DFT results

strontium platinum neptunium oxide (SrPtNpO6) (space group P-31c)
functional: r2SCAN
hole effective mass in the ab plane: 2.1 mₑ
c-axis hole mass mh,c: 2.2 mₑ

Ni2MnBr6 (space group C2/m)
functional: r²SCAN+U+rVV10
effective hole mass parallel to b: 0.52 mₑ